According to DFT-PBEsol, AgInAl2O4 [P-6m2] has a volume of the unit cell (Z = 1) of 90.86 Å³ and a volume per atom of 11.36 Å³. At the DFT-r2SCAN level, DyCo12B6 [R-3m] shows a volume of the unit cell (hexagonal axes, Z = 3) of 555.2 Å³. At the r2SCAN+rVV10 level, LaScTe2 [R3m] shows a volume of the unit cell (hexagonal axes, Z = 3) of 351.6 Å³. According to B1WC, Cs2NaCrF6 [Fm-3m] has a volume of the unit cell (40 atoms) of 642.9 Å³. At the DFT-r2SCAN level, Mg2PdH2 [I4/mmm] shows a volume of the unit cell (Z = 2) of 117.7 Å³. According to DFT-PBEsol, Na2YScS4 [P2/m] has a volume of the unit cell (8 atoms) of 167.1 Å³. According to DFT-r2SCAN, Ba2AuScO6 [Fm-3m] has a volume of the unit cell (40 atoms) of 549.2 Å³. At the DFT-r2SCAN level, CdMg3O4 [R3m] shows a volume of the unit cell (hexagonal axes) of 309.3 Å³, a number of formula units Z of 3 and a volume per atom of 12.89 Å³. At the DFT-r2SCAN level, YCo5 [P6/mmm] shows a volume of the unit cell (6 atoms) of 82.62 Å³. At the r2SCAN+D3(BJ) level, InGaSeTe [R3m] shows a volume of the unit cell (hexagonal axes, 12 atoms) of 357.2 Å³. According to SCAN+rVV10, K3TaTe4 [I-43m] has a volume of the unit cell of 607.8 Å³ and a number of atoms in the cell of 16. At the DFT-PBEsol level, Cr6N2AsP [I-42m] (remark: doubtful) shows a volume of the unit cell of 211.4 Å³ and a number of formula units Z of 2. According to DFT (LDA), Al4PAs3 [Cc] has a volume of the unit cell of 694.9 Å³ and a number of formula units Z of 4. According to GFN1-xTB (tight binding), 2H-SiGe has a volume of the unit cell of 92.63 Å³ and a number of formula units Z of 2. According to PET-OMAD-S (machine-learned potential), Pb4S3Se [Pm] (remark: doubtful) has a volume of the unit cell (8 atoms) of 211.4 Å³. According to DFT-r2SCAN, InGe3 [I4/mmm] has a volume of the unit cell (8 atoms) of 165.3 Å³.